First-principles data

triclinic C₂₄H₁₂B₂N₄O₄ [P1̄, No. 2] by r2SCAN+rVV10 shifted to the HSE06 gap -> calculated absorption threshold measured from the band-gap energy 0.05 eV, direct absorption edge (α = 10 μm⁻¹) 2.00 eV, limiting efficiency of a 0.5-micrometre-thick solar cell based on the direct absorption spectrum 24.5 %
rhombohedral GaSc₃O₆ [R3̄, No. 148], 600 K by r2SCAN -> lattice thermal conductivity 6.3 W m-1 K-1, lattice thermal conductivity κ_pure of isotopically pure material 6.3 W m-1 K-1, lattice thermal conductivity at a crystallite size of 100 nm 4.8 W m-1 K-1, phonon thermal diffusivity Dph 1.9 mm²/s, isochoric heat capacity Cv 3.37 MJ/(m³ K), anharmonic phonon linewidth as a percentage of phonon frequency (weighted by heat capacity) 3.6
orthorhombic ScLaO₃ [Pnma, No. 62], interstitial Sc (Scᵢ), optimal growth conditions for forming the defect by r2SCAN with HSE06 band edges -> defect formation energy ΔHD,q (q = +3, EF = EV) -8.02 eV, defect formation energy ΔHD,q (q = +2, EF = EV) -3.75 eV, defect formation energy ΔHD,q (q = 0, EF = EV) 5.90 eV, defect formation energy ΔHD,q (q = -1, EF = EV) 11.43 eV
tetragonal PdTa₈ [I4/mmm, No. 139] by r2SCAN -> calculated energy gap including spin-orbit interaction 0.00 eV
Mg2Ga2Se5 [P-3m1], at 300 K by r2SCAN+rVV10 -> lattice thermal conductivity 5.3 W m-1 K-1, lattice thermal conductivity κ_pure of isotopically pure material 5.4 W m-1 K-1, lattice thermal conductivity at a crystallite size of 100 nm 3.5 W m-1 K-1, phonon thermal diffusivity Dph 3.2 mm²/s, isochoric heat capacity Cv 1.68 MJ/(m³ K), anharmonic phonon linewidth as a percentage of phonon frequency (weighted by heat capacity) 2.1
hexagonal Ba₄NaGe₃S₁₀Cl [P6₃, No. 173] by r2SCAN+rVV10 -> conduction-band effective mass 0.55 m₀
LiPd2Be15 [P-6m2], spin-orbit: if heavy by r2SCAN -> electrical resistivity of a square nanowire 8 nm wide at room temperature (r2SCAN, with any SOC correction) 34.7 micro-ohm cm
monoclinic Sn₂Cd₂As₃P [C2, No. 5], 300 K by r2SCAN+rVV10 -> median phonon MFP for thermal transport 240 nm, median speed of heat-carrying phonons 2.2 km/s, τ_median of heat-conducting phonons 110 ps
orthorhombic BeCd₃S₂Te₂ [Pmm2, No. 25] by PET-MAD-S 1.6 (machine-learned potential) -> Hill-averaged shear modulus GH 19.01 GPa, E_Hill 50.84 GPa, VRH Poisson's ratio 0.337, longitudinal sound speed in the polycrystalline material 3.866 km/s, aggregate shear-wave velocity VS 1.917 km/s, Debye temperature from elastic wave velocities 214.3 K
triclinic C₁₂H₁₈Cl₄N₂ [P1̄, No. 2] by r2SCAN+rVV10 -> n(C 2p) per atom summed over filled states 2.9, occupied C 2p band center relative to the valence band maximum -5.09 eV, n(H 1s) per atom summed over filled states 0.7, occupied H 1s band center relative to the valence band maximum -5.81 eV, n(N 2p) per atom summed over filled states 3.6, occupied N 2p band center relative to the valence band maximum -6.04 eV
monoclinic V₂MnO₆ [C2/c, No. 15], (010) surface plane, terminated by 2 O, with MnV₂ beneath, from the bulk band edges by r2SCAN+U -> E_vac − E_CBM 5.62 eV
orthorhombic HfNBr [Pmmn, No. 59], 300 K by r2SCAN+rVV10 -> grain-interior phonon thermal conductivity parallel to a at 100 nm grain size 11 W m-1 K-1, grain-interior phonon thermal conductivity parallel to b at 100 nm grain size 7.8 W m-1 K-1, c-axis κph within one 100 nm crystallite 0.50 W m-1 K-1
tetragonal Ir₉HfSc₂ [P4/mmm, No. 123] by r2SCAN -> n(Sc 3d) per atom summed over filled states 2.0, centre of gravity of the occupied Sc 3d states with respect to the Fermi energy -2.76 eV, n(Hf 5d) per atom summed over filled states 3.1, centre of gravity of the occupied Hf 5d states with respect to the Fermi energy -3.44 eV, n(Ir 5d) per atom summed over filled states 7.9, centre of gravity of the occupied Ir 5d states with respect to the Fermi energy -2.98 eV
monoclinic Ga₂Te₅ [Cc, No. 9], Ga vacancy defect (VGa), 4a site (0.0, 0.39, 0.66), most favorable growth conditions for the defect by r2SCAN+rVV10 with HSE06 band edges -> defect formation energy ΔHD,q (q = -1, EF = EV) 1.56 eV
LaPd2Si [Cmcm] by r2SCAN -> DOS(EF) 0.59 per eV per atom
hexagonal Mg₁₄YLa [P6̄m2, No. 187] by r2SCAN -> bandwidth of hyperbolic dispersion 0.00 eV, interband ε2 averaged over 800–2500 nm 61
rhombohedral InPF₆ [R3̄m, No. 166] by r2SCAN -> electric field gradient Vzz at In 1.13 ×10²¹ V/m², asymmetry parameter of the electric field gradient at In 0.00, absolute value of the nuclear quadrupole coupling constant of indium 21.1 MHz, highest ν_NQR(In) 3.52 MHz, electric field gradient Vzz at P -0.068 ×10²¹ V/m², asymmetry parameter of the electric field gradient at P 0.00
triclinic C₈H₁₀N₁₄O₄ [P1̄, No. 2] by HSE06 -> calculated minimum direct band gap 3.24 eV, calculated energy gap including spin-orbit interaction 2.89 eV
rhombohedral NiYO₃ [R3̄c, No. 167] by r2SCAN+U -> DOS(EF) 0.11 per eV per atom
Nb2MoRh9 [P4/mmm] by r2SCAN -> elastic stiffness constant C11 442 GPa, elastic stiffness constant C12 199 GPa, elastic stiffness constant C13 199 GPa, elastic stiffness constant C33 440 GPa, elastic stiffness constant C44 193 GPa, elastic stiffness constant C66 195 GPa
tetragonal PtMnTi₂ [P4/mmm, No. 123] by r2SCAN -> L* (CIELAB colour) 79, CIELAB a* (+ red, − green) -1, CIELAB yellow-blue coordinate b* -2, CIE 1976 a,b chroma 2
tetragonal ZnPt₂Y [P4/mmm, No. 123] by HISS -> volume per atom 17.4 A^3/atom
ZrSnO4 [Cmmm], (130) surface by r2SCAN -> surface energy per unit area 1.46 J/m^2
trigonal AlInBaF₆ [P312, No. 149] by r2SCAN (remark: doubtful) -> directional harmonic mean hole mass ⟨1/mh*⟩⁻¹ 2.231 m₀